crystal & symmetry & case & theory & remark & result \\
\hline
C$_7$H$_7$NO$_3$ & P$\bar{1}$, No. 2 & - & r2SCAN+rVV10 & - & bulk/shear modulus ratio 2.30; P-wave velocity V$_P$ 4.16 km s⁻¹; sound velocity v$_T$ (shear mode) 2.18 km s⁻¹; average acoustic velocity 2.44 km s⁻¹; Debye temperature θ$_D$ 353 K; minimal lattice thermal conductivity (k$_{min}$) 1.1 W m-1 K-1 \\
Eu$_4$N$_2$HBr & R$\bar{3}$m, No. 166 & - & r²SCAN & - & g(E$_F$) 0.71 per eV per atom \\
δ′-SrSiO$_3$ & P2$_1$/c, No. 14 & silicon self-interstitial (Si$_{i}$) & r2SCAN with HSE06 band edges & - & N$_{unpaired}$ (q = +4) 0.00; N$_{unpaired}$ (q = +2) 0.00; N$_{unpaired}$ (q = +1) 1; N$_{unpaired}$ (q = 0) 0.00; N$_{unpaired}$ (q = -1) 1; N$_{unpaired}$ (q = -2) 0.00 \\
USr3S6 & R-3c, rhombohedral & - & r2SCAN+rVV10 shifted to the HSE06 gap & - & static refractive index n(0) 2.37; electronic dielectric constant 5.61; n(589 nm) 2.63; long-wavelength Δn 0.090; birefringence value (Δn) at λ = 589 nm 0.122; energy at which direct absorption first reaches 1 per micrometre 2.56 eV \\
cubic RbI(100)/monoclinic HfZrO$_4$(001) [ferroelectric hafnia (100)] stack & - & - & r2SCAN+rVV10 with HSE06 band edges & - & valence band offset ΔE$_v$ (positive if lower in HfZrO$_4$) 1.40 eV; conduction band offset ΔE$_c$ (positive if lower in HfZrO$_4$) 0.28 eV \\
Cu$_2$C$_3$N$_3$H$_3$I$_2$ & Cmc2$_1$, No. 36 & electrons & HSE06 + SOC & - & S (600 K, doping 1e+18 cm⁻³) -726 μV/K; S (600 K, doping 1e+19 cm⁻³) -527 μV/K; S (600 K, doping 1e+20 cm⁻³) -330 μV/K; S (600 K, doping 1e+21 cm⁻³) -138 μV/K \\
Ni2PtGa & P4/mmm & - & r²SCAN & - & g(E$_F$) 0.46 per eV per atom \\
MnFeCo2 & Fm-3m & - & r²SCAN & - & calculated density 8.26 g/cc; energy above the lowest-energy combination of other phases 19 meV atom⁻¹; cohesive energy (E$_{coh}$) 4.54 eV/atom; N(E$_F$) 0.39 per eV per atom \\
rubidium neptunium oxide (RbNpO$_3$) & Pm$\bar{3}$m, No. 221 & - & r²SCAN & - & magnetization 0.29 T; spin polarization at the Fermi level 100 % \\
CsKPdBr4 & I-4m2 & - & MACE-MPA-0 (machine-learned potential) & - & bulk modulus B 9 GPa \\
K$_2$Ge$_4$O$_7$ & P$\bar{3}$m1, No. 164 & - & r²SCAN & - & bulk/shear modulus ratio 1.80; P-wave velocity V$_P$ 5.14 km s⁻¹; sound velocity v$_T$ (shear mode) 2.90 km s⁻¹; average acoustic velocity 3.23 km s⁻¹; Debye temperature θ$_D$ 380 K; minimal lattice thermal conductivity (k$_{min}$) 0.95 W m-1 K-1 \\
intermetallic NbRh$_6$Zn$_5$ & Cmmm, No. 65 & - & r²SCAN & - & unscreened Drude plasma frequency ħω_p 4.09 eV; minimum unscreened ħω_p over polarizations 3.60 eV; lowest plasmon excitation energy 14.08 eV; opaque-surface solar absorptance α$_{sol}$ 43 %; daylight transmission at 10 nm thickness 19 %; bandwidth of hyperbolic dispersion 0.00 eV \\
magnesium indium aluminum oxide (MgInAlO$_4$) & Cmcm, No. 63 & (112) face & r²SCAN & - & surface ionization potential (IP) 6.11 eV \\
intermetallic Ca$_4$Pd$_7$Au$_6$ & Im$\bar{3}$m, No. 229 & - & r²SCAN & - & intensity reflection coefficient at 450 nm 50 %; intensity reflection coefficient at 550 nm 46 %; intensity reflection coefficient at 633 nm 48 %; intensity reflection coefficient at 650 nm 50 % \\
tetragonal InGaAs$_2$(001) [zincblende (100)]/cubic GaAs(100) stack, coincidence cell 2 & - & - & r2SCAN+rVV10 & not checked against measurements & valence band offset ΔE$_v$ (positive if lower in GaAs) 0.10 eV; conduction band offset ΔE$_c$ (positive if lower in GaAs) -0.58 eV \\
K3Mg2F7 & I4/mmm & - & HLE17 & doubtful & hole eff. mass (directional harmonic avg.) 4.550 m_e \\